{"formula": "K2CdVCl6", "sg": "Fm-3m", "xc": "r²SCAN+U+rVV10 shifted to the HSE06 gap", "absorption threshold for vertical transitions at α = 10 μm⁻¹ [eV]": 5.85, "α_direct at λ = 589 nm [per μm]": 0.00, "η_max of an ideal 0.5 μm thick solar cell (direct transitions only) [%]": 0.1}
{"formula": "Ca2Nb2O7", "sg": "Fd-3m", "xc": "r²SCAN shifted to the HSE06 gap", "absorption threshold for vertical transitions at α = 10 μm⁻¹ [eV]": 4.41, "α_direct at λ = 589 nm [per μm]": 0.00, "η_max of an ideal 0.5 μm thick solar cell (direct transitions only) [%]": 2.9}
{"formula": "cubic MnZrF6", "xc": "r²SCAN+U shifted to the HSE06 gap", "absorption threshold for vertical transitions at α = 10 μm⁻¹ [eV]": 7.15, "α_direct at λ = 589 nm [per μm]": 0.00, "η_max of an ideal 0.5 μm thick solar cell (direct transitions only) [%]": 0.0}
{"formula": "Sr2ZrGeO6", "sg": "Fm-3m", "xc": "r²SCAN shifted to the HSE06 gap", "absorption threshold for vertical transitions at α = 10 μm⁻¹ [eV]": 6.68, "α_direct at λ = 589 nm [per μm]": 0.00, "η_max of an ideal 0.5 μm thick solar cell (direct transitions only) [%]": 0.0}
{"formula": "Cs2PdH6", "sg": "Fm-3m", "xc": "r²SCAN shifted to the HSE06 gap", "absorption threshold for vertical transitions at α = 10 μm⁻¹ [eV]": 4.78, "α_direct at λ = 589 nm [per μm]": 0.00, "η_max of an ideal 0.5 μm thick solar cell (direct transitions only) [%]": 0.0}